DFT results

SiC in P63mc, N migration by the interstitial mechanism, 4H, charge 0, unpaired electrons: 1
functional: r²SCAN
migration energy barrier E_m parallel to the (0 0 1) plane: 2.44 eV
E_m (3D, upper bound): 3.08 eV

gallium(III) arsenide, Si(i) diffusion, q = +2
functional: r²SCAN
3D migration barrier: 1.01 eV

C in Fd-3m, N migration by the vacancy mechanism, diamond-cubic, on C's site, paired with a vacancy of C, charge -1, unpaired electrons: 2
functional: r²SCAN
remark: If the spin changes on the way, to 0 unpaired electrons, the barrier in r2SCAN could be as low as 5.76 eV; If the spin changes on the way, to 0 unpaired electrons, the barrier in HSE06 could be as low as 6.05 eV, or lower if opposite spins part
3D migration barrier: 6.58 eV
highest transition state energy for dopant hopping: 4.74 eV

gallium(III) phosphide, Ca(i) diffusion, q = +2
functional: r²SCAN
3D migration barrier: 1.56 eV

lanthanum(III) oxide in P-3m1, no. 164, Va(La)-mediated B(La) diffusion, hexagonal, q = -3
functional: r²SCAN
migration energy barrier E_m parallel to the (0 0 1) plane: 1.46 eV
highest transition state energy for dopant hopping: 1.37 eV
E_m (3D, upper bound): 2.62 eV

aluminium arsenide, Mo(i) diffusion, q = 0
functional: HSE
remark: At the highest saddle the closed shell isn't the lowest electronic state; If the spin changes on the way, to 4 unpaired electrons, the barrier in r2SCAN could be as low as 2.25 eV; If the spin changes on the way, to 4 unpaired electrons, the barrier in HSE06 could be as low as 2.22 eV; If the spin changes on the way, to 2 unpaired electrons, the barrier in r2SCAN in the smaller cell could be as low as 2.72 eV
3D migration barrier: 3.24 eV